CdInAlO4 [Cmcm], gap: HSE06, wavelength: 589, thickness: 500 by r²SCAN with independent particles and HSE06's gap, at 589 nm → sub-direct-gap refractive index n(589 nm) 1.94, birefringence at 589 nm (if below the direct band gap) 0.049